Simulation summary

compound, space group, theory, result
K4RhSbCl12, No. 123, r2SCAN+rVV10, electron occupation of the 3p subshell per potassium atom 6.0; K 3p-band center vs. VBM (occupied states) -12.78 eV; electron occupation of the 4d subshell per rhodium atom 7.6; Rh 4d-band center vs. VBM (occupied states) -1.98 eV; electron occupation of the 5s subshell per antimony atom 0.9; Sb 5s-band center vs. VBM (occupied states) -10.00 eV
KCeCr2O8, P-3m1, r2SCAN+U, electron occupation of the 3d subshell per chromium atom 3.9; Cr 3d-band center vs. VBM (occupied states) -6.16 eV; electron occupation of the 2p subshell per oxygen atom 4.7; O 2p-band center vs. VBM (occupied states) -4.56 eV